Calculated properties

- ThGaBi (space group Cmcm): r2SCAN+rVV10 E$_{form}$ -0.5 eV atom⁻¹
- CTi$_4$ (space group R$\bar{3}$m): r²SCAN E$_{form}$ -0.4 eV atom⁻¹
- CuF$_2$La$_2$O$_3$ (space group Cccm): r²SCAN E$_{form}$ -3.2 eV atom⁻¹
- Cu$_2$LiP$_2$Sm (space group P$\bar{3}$m1): r²SCAN E$_{form}$ -0.9 eV atom⁻¹